Q: What does r2SCAN+rVV10 give for As7 Bi8 Mo1 S24 (P1, triclinic)?
A: The unit-cell volume (Z = 1) is 948.4 Å³.

Q: What does PBE give for FeSi-type ruthenium monosilicide?
A: The unit-cell volume is 106.1 Å³ and the number of atoms in the cell is 8.

Q: What does r2SCAN give for Ce1 Ir2 P2 Pu1 (P-3m1, trigonal)?
A: The unit-cell volume is 114.5 Å³ and the number of atoms in the cell is 6.

Q: What does r2SCAN+D3(BJ) give for Mo1 Re1 Se4 (Cm, monoclinic)?
A: The unit-cell volume (12 atoms) is 244.0 Å³.

Task: estimate the r2SCAN+rVV10 result for C1 Nb4 Ti2 (C2/m, monoclinic).
Answer: unit-cell volume 220.8 Å³ and number of formula units Z 2

Task: estimate the MACE-MPA-0 (machine-learned potential) result for Ni4 Se1 Te3 (P-6m2, hexagonal).
Answer: unit-cell volume (8 atoms) 143.9 Å³ and volume per atom 17.98 Å³

Task: estimate the PBEsol result for Cu26 Ge3 Ni1 (Pm, monoclinic).
Answer: unit-cell volume 349.8 Å³, number of formula units Z 1 and volume per atom 11.66 Å³

Q: What does r2SCAN give for H10 Ti4 V1 (I4/m, tetragonal)?
A: The unit-cell volume (30 atoms) is 210.3 Å³ and the volume per atom is 7.010 Å³.